Simulation summary

| Crystal | Space group | Functional | Result |
|---|---|---|---|
| monoclinic As<sub>2</sub>P<sub>3</sub>Se<sub>9</sub> | P2<sub>1</sub>/c | r2SCAN+rVV10 | unit cell volume (Z = 4) 1432 Å³; volume per atom 25.57 Å³ |
| cubic MgAl<sub>3</sub>Si<sub>4</sub> | Im-3m | r2SCAN | unit cell volume (Z = 2) 253.4 Å³ |